Formula, Space group, Method, Result, observed
Hf2TcOs, Fm-3m, r²SCAN, ρ_calc 15.74 g/cm³; E_compound − E_competing phases -16 meV per atom; energy of cohesion 7.48 eV per atom; electronic DOS g(E_F) 0.67 per eV per atom, -
NaCaAl4, #160, r²SCAN, ρ_calc 2.27 g/cm³; E_compound − E_competing phases 13 meV per atom; energy of cohesion 3.09 eV per atom; electronic DOS g(E_F) 0.44 per eV per atom, -
PbF3, #148, PBE, ρ_calc 7.32 g/cm³; E_compound − E_competing phases 63 meV per atom; energy of cohesion 3.66 eV per atom, -
Li5Tl2Pb4, Immm, r²SCAN+rVV10, ρ_calc 8.59 g/cm³; E_compound − E_competing phases 34 meV per atom; energy of cohesion 2.53 eV per atom; electronic DOS g(E_F) 0.34 per eV per atom, -
CaFeGe2O6, #15, r²SCAN+U, ρ_calc 4.60 g/cm³; E_compound − E_competing phases 0 meV per atom, -
PrBS3, #33, PBE, ρ_calc 3.92 g/cm³; E_compound − E_competing phases -12 meV per atom, -
MgAsBr2, #164, r²SCAN+rVV10, ρ_calc 4.09 g/cm³; E_compound − E_competing phases 24 meV per atom; energy of cohesion 3.22 eV per atom, -
ordered Rb0.5Na0.5FeO2, #7, r²SCAN, ρ_calc 3.84 g/cm³; E_compound − E_competing phases 42 meV per atom; energy of cohesion 4.56 eV per atom, -
KZn2(BO3)Br2, #155, r²SCAN, ρ_calc 3.19 g/cm³; E_compound − E_competing phases -10 meV per atom; energy of cohesion 4.28 eV per atom, -
Cs2PtO3, Immm, r²SCAN, ρ_calc 6.41 g/cm³; E_compound − E_competing phases 74 meV per atom; energy of cohesion 3.69 eV per atom; electronic DOS g(E_F) 0.47 per eV per atom, -
Ni(CN)2, #42, r²SCAN, ρ_calc 2.26 g/cm³; E_compound − E_competing phases 299 meV per atom; energy of cohesion 5.60 eV per atom, Ni(CN)2 (tetragonal): density 2.393 g/cm³
LaYI3, #12, r²SCAN+rVV10, ρ_calc 5.18 g/cm³; E_compound − E_competing phases 60 meV per atom; energy of cohesion 3.96 eV per atom, -